Simulation summary

## Sc3SBr7 (P3m1)
r²SCAN+rVV10 results
electron mass m* in the basal (ab) plane: 1.4 m₀

## Zr$_{2}$RuHg (P4/mmm), in the Zr$_{2}$RuZn lattice
r²SCAN results
remark: without LO-TO splitting
top zone-centre optical mode: 240 cm^-1

## LaRh$_{2}$SnSb (P4/nmm)
r²SCAN results
La 5d electron count per atom (filled states): 2.1
centroid of the occupied La 5d PDOS (E$_{F}$ = 0): -2.35 eV
La 4f electron count per atom (filled states): 0.2
centroid of the occupied La 4f PDOS (E$_{F}$ = 0): -1.75 eV
Rh 4d electron count per atom (filled states): 8.5
centroid of the occupied Rh 4d PDOS (E$_{F}$ = 0): -2.52 eV

## SnVO$_{4}$ (Cmmm), T = 600 K
r²SCAN+U results
lattice thermal conductivity along the a axis: 10 W/m·K
lattice thermal conductivity κ$_{l}$ in the b direction: 7.3 W/m·K
lattice thermal conductivity along the c axis: 13 W/m·K

## ZnGa$_{2}$Te$_{2}$Se$_{2}$ (P1)
r²SCAN+rVV10 results
stiffness matrix element C$_{44}$: 36.0 GPa
stiffness matrix element C$_{55}$: 35.5 GPa
stiffness matrix element C$_{66}$: 33.7 GPa
stiffness matrix element C$_{14}$: 0.3 GPa
stiffness matrix element C$_{15}$: -1.0 GPa
stiffness matrix element C$_{16}$: -0.4 GPa

## Cu$_{2}$WO$_{4}$ (P$\bar{1}$), $\mathrm{Mg_{Cu}}$, lattice site 2i, frac. coords [0.22, 0.7, 0.4]
r²SCAN with HSE06 band edges results
remark: further charges may be stable
number of unpaired electrons in the +1 charge state: 0.00
number of unpaired electrons in the 0 charge state: 1

## GdNbO4 (C2/c), Au substituting for Nb, 1 in 4
GGA-PBEsol results
substitution energy: 11.4 eV

## vacancy-ordered double perovskite Rb$_{2}$PtBr$_{6}$ (Fm$\bar{3}$m)
r²SCAN results
remark: without LO-TO splitting
top zone-centre optical mode: 231 cm^-1

## chalcopyrite LiInTe2 (I-42d)
r²SCAN+rVV10 results
bulk modulus B: 28 GPa

## Sc2GeS4 (R-3m), on the lattice of Sc2GeSe4
HSE06+D3(BJ) results
computed bandgap energy: 0.0 eV

## BaTbMn$_{2}$O$_{5}$ (P4/nmm)
r²SCAN+U results
Mn–O nearest-neighbor distance: 1.94 Å
Tb–O nearest-neighbor distance: 2.42 Å
Ba–O nearest-neighbor distance: 2.79 Å

## Sr$_{2}$Ni$_{3}$CuAs$_{4}$ (P$\bar{4}$m2)
r²SCAN results
Ni 3d electron count per atom (filled states): 8.9
centroid of the occupied Ni 3d PDOS (E$_{F}$ = 0): -1.87 eV
Cu 3d electron count per atom (filled states): 9.8
centroid of the occupied Cu 3d PDOS (E$_{F}$ = 0): -3.13 eV
As 4s electron count per atom (filled states): 1.7
centroid of the occupied As 4s PDOS (E$_{F}$ = 0): -11.38 eV

## MgPd3O6 (Cmmm)
r²SCAN results
m$_{h}$* (∥ c): 0.53 m₀
a-axis hole effective mass: 8.4 m₀
hole eff. mass (b direction): 26 m₀

## monolayer Bi$_{2}$Te$_{2}$S stacked on monolayer GeH
r²SCAN+rVV10 results
remark: unreliable, as it has next to no gap
E$_{bind}$: 8.82 meV Å⁻²
interlayer separation: 2.841 Å

## Cu$_{5}$Au$_{2}$Ge (I4/mmm)
r²SCAN results
partial DOS of Cu 3d states at E$_{F}$ per eV and Cu atom: 0.11
partial DOS of Au 5d states at E$_{F}$ per eV and Au atom: 0.089
partial DOS of Ge 4s states at E$_{F}$ per eV and Ge atom: 0.083
partial DOS of Ge 4p states at E$_{F}$ per eV and Ge atom: 0.51

## Au(111)/Pb-ended tetragonal perovskite-type PbTiO$_{3}$(100) stack
r²SCAN+rVV10 results
remark: this method failed a lab check: a work of adhesion's change between two substrates
work of separation W$_{sep}$: 0.68 J m-2
min(W$_{sep}$, 2γ_metal): 0.68 J m-2
θ$_{c}$: 116 °

## Ca$_{2}$HfWO$_{6}$ (P2$_{1}$/c)
r²SCAN+U results
Ca-projected mean phonon frequency: 207 cm^-1
Hf-projected mean phonon frequency: 166 cm^-1
W-projected mean phonon frequency: 180 cm^-1
O-projected mean phonon frequency: 416 cm^-1

## Mn$_{8}$Si (R$\bar{3}$m)
r²SCAN results
maximum magnetic moment on an individual atom: 3.69 μ_B
magnetic polarization J: 0.00 T
abs(P(E$_{F}$)): 0.00 %
energy change from FM to the most stable non-FM ordering: -234 meV per magnetic atom

## Sr$_{11}$InSb$_{9}$ (Iba2), (101) surface, terminated by Sb over SrSb and, on the other side, terminated by Sr over Sr and Sb
r²SCAN+rVV10 results
avg. surface energy γ$_{s}$: 0.77 J m-2
directionally averaged mean tensile surface stress f: 0.5 N/m

## NiCuIn3 (P3m1), (01-11) surface, no spin
r²SCAN+rVV10 results
surface energy σ: 1.1 J m-2

## Ca$_{2}$BN$_{2}$F (Pnma)
r²SCAN shifted to the HSE06 gap results
a-axis refractive index at 589 nm: 1.90
refractive index n along [010] at λ = 589 nm: 1.81
refractive index n in the crystallographic c direction at λ = 589 nm: 2.03

## Pt(111) on La2SiO5(−101) (X1 oxyorthosilicate structure)
r²SCAN+rVV10 results
remark: this method failed a lab check: a work of adhesion's change between two substrates
work of separation W$_{sep}$: 1.16 J m-2
min(W$_{sep}$, 2γ_metal): 1.16 J m-2
θ$_{c}$: 117 °

## orthorhombic perovskite BaTiO$_{3}$(100)/MgGeAs$_{2}$(100) interface
r²SCAN+rVV10 with HSE06 band edges results
valence-band offset (BaTiO$_{3}$ minus MgGeAs$_{2}$): -2.70 eV
conduction-band offset (BaTiO$_{3}$ minus MgGeAs$_{2}$): -0.70 eV

## SrNi$_{4}$Sb$_{2}$ (R$\bar{3}$m)
r²SCAN results
bulk modulus B: 94 GPa